{"compound": "rhombohedral Ge2La2Se", "space_group": "No. 166", "method": "HSE12", "volume of the conventional unit cell (hexagonal axes, Z = 3) [Å³]": 387.0}
{"compound": "hexagonal MoN4Si2", "space_group": "No. 194", "method": "r2SCAN+rVV10", "volume of the conventional unit cell (Z = 2) [Å³]": 142.5}
{"compound": "orthorhombic Co2Fe5Mn", "space_group": "No. 47", "method": "MACE-MPA-0 (machine-learned potential)", "volume of the conventional unit cell (Z = 1) [Å³]": 93.39}
{"compound": "trigonal CMo4NSi2", "space_group": "No. 164", "method": "r2SCAN-L", "volume of the conventional unit cell (Z = 1) [Å³]": 101.6}